compound & symmetry & method & result \\
\hline
Li4AgBr5 & P3m1 & hybrid DFT (HSE06) & calculated band gap 3.5 eV \\
ordered Rb$_{0.6}$Na$_{0.2}$Li$_{0.2}$I & Imm2 & DFT-PBEsol & Hill shear modulus 6.71 GPa; aggregate Young's modulus Y (VRH) 17.29 GPa; maximum zone-centre phonon frequency ω$_{max}$ of the modelled cell 275.4 cm⁻¹; mixing energy relative to Rb$_3$Li$_2$I$_5$ and Rb$_3$Na$_2$I$_5$ in the Immm structure 6.017 meV/atom; Voigt-Reuss-Hill Poisson ratio ν$_{VRH}$ 0.289; polycrystalline P-wave velocity 2.388 km s⁻¹ \\
Sn$_3$O$_5$ & Pmn2$_1$ & r2SCAN+rVV10 & calculated band gap 1.1 eV \\
Cu$_2$ZnAl & Pmm2 & DFT (r2SCAN) & interband ε$_2$ at 0.5 eV 40; interband ε$_2$ at 0.75 eV 36; interband ε$_2$ at 1 eV 22; interband ε$_2$ at 1.25 eV 9.1; interband ε$_2$ at 1.5 eV 6.6; interband ε$_2$ at 2 eV 14 \\